Calculated properties

DFT-LDA gives Ge4SeTe3 in Cm a unit cell volume of 396.0 Å³, a number of atoms in the cell of 16 and a volume per atom of 24.75 Å³.